[r²SCAN] ScZn11Al (space group Imm2, no. 44): net moment = 0.00 μB/formula unit
[r²SCAN] Lu3Au3Sb4 (space group I-43d): magnetic moment = 0.00 μB per formula unit